Simulation summary

crystal  space group  case  functional  remark  result
P3Se4  R-3m, No. 166  -  DFT-LDA  -  density of states within about 0.2 eV of the Fermi level 0.427 states/eV per atom
Cs2AuH5  I4mm  -  r²SCAN shifted to the HSE06 gap  -  refractive index at long wavelengths 1.79; electronic permittivity 3.19; refractive index at 589 nm 1.89; birefringence at long wavelengths 0.100; birefringence at 589 nm 0.224; onset of direct absorption at 1 per μm 2.32 eV
Ca3AuGe3  C2/m  -  r²SCAN  metallic, and in good metals electrons carry most of the heat  bulk over shear modulus 1.37; longitudinal sound speed 4.48 km/s; transverse sound speed 2.72 km/s; mean sound speed 3.01 km/s; Debye temperature 314 K; minimum lattice thermal conductivity 0.68 W/(m K)
Pnnm InS(010) on P4mm BaTiO3(210)  -  -  r²SCAN+rVV10 with HSE06 band edges  -  valence offset (film less substrate) 0.813 eV; conduction offset (film less substrate) -0.584 eV
CaIn5O8  F-43m  -  r²SCAN  -  plasma energy 2.7 eV; root mean square Fermi speed 0.64 ×10⁶ m/s; coupling weighted logarithmic mean phonon energy 21 meV; coupling weighted root mean square phonon energy 25 meV; lambda times mean square phonon energy 600 meV²; phonon energy below which half of lambda lies 24 meV
Y8Ge3AsS4  R-3m, No. 166  -  r²SCAN  -  field gradient Vzz (Ge) 0.77 ×10²¹ V/m²; field gradient's asymmetry (Ge) 0.23; quadrupole coupling size (Ge) 3.65 MHz; highest NQR line (Ge) 0.605 MHz; field gradient Vzz (As) 2.27 ×10²¹ V/m²; field gradient's asymmetry (As) 0.00
α-rubidium azide  -  n-type conduction  r²SCAN with spin–orbit coupling  -  highest power factor over relaxation time (300 K) 8.1 ×10¹⁰ W/(m K² s); highest power factor over relaxation time (600 K) 28 ×10¹⁰ W/(m K² s); highest power factor over relaxation time (900 K) 47 ×10¹⁰ W/(m K² s)
cubic lead fluoride (110)/2H delafossite silver aluminate (10-10) junction  -  -  r²SCAN+rVV10 with HSE06 band edges  -  valence offset (film less substrate) -2.15 eV; conduction offset (film less substrate) 0.398 eV
Sr3Zn3Al  P-1, No. 2  neutral Zn on the Sr site (ZnSr) (7-fold site), 28-atom host supercell, chemical potentials taken from the elemental phases  r²SCAN  -  formation energy 0.8 eV
K2YNb6Cl18  R-3, No. 148  -  r²SCAN  -  volume 24 Å³/atom
CaBiO2Cl  P21/m  at 300 K  r²SCAN  -  median speed (heat carriers along the worst direction) 1.4 km/s; median lifetime (heat carriers along the worst direction) 26 ps
Ca2Fe9Al8  R-3m, No. 166  -  r²SCAN  -  density 4.70 g/cm³; energy above competing phases 70 meV/atom; cohesive energy 4.14 eV/atom; states at Fermi level 0.57 per eV per atom